First-principles data

AgCuZnSiS4 in #82 by HSEsol → calculated VBM–CBM gap 2.38 eV
R-3 Y6WO12(10-11) with a Pm-3m LaAlO3(110) overlayer by r2SCAN+rVV10 → work of separation W_sep 1.62 J m⁻², shortest interatomic distance across the interface 1.76 Å, interface dipole potential 0.92 eV
In0.05Ge0.23Te0.72 glass by r2SCAN+rVV10 (remark: a learned potential made the glass; this method failed its lab check; its conductivities tend to be low) → κAF(300 K) 0.127 W/(m K), thermal diffusivity (300 K) 0.110 mm²/s
LiInMo3O8 in #156, Li-on-In antisite (Li_In), at the chemical potential limit most favorable to the defect by r2SCAN with HSE06 band edges (remark: further charges may be stable) → formation energy ΔEf with the Fermi level at the center of the bandgap 1.69 eV
Sc2Pd8As in #123 by r2SCAN → elastic modulus c11 228 GPa, elastic modulus c12 124 GPa, elastic modulus c13 129 GPa, elastic modulus c33 225 GPa, elastic modulus c44 73.9 GPa, elastic modulus c66 80.9 GPa
Mg5Zr in #123 by r2SCAN → perceptual lightness L* 92, colour parameter a* -1, CIELAB b* (+ yellow, − blue) 1, chroma C* 1
Amm2 BaTiO3(100) on P-4m2 CdZnTe2(001) [zincblende (100)] by r2SCAN+rVV10 with HSE06 band edges → VBO (BaTiO3 − CdZnTe2) -3.13 eV, CBO (BaTiO3 − CdZnTe2) -1.14 eV
amorphous Ga0.8La0.2O1.09N0.27 on GaN by r2SCAN with hybrid band edges (remark: a learned potential made the glass; this method failed a lab check: barrier for electrons) → electron tunneling barrier 0.806 eV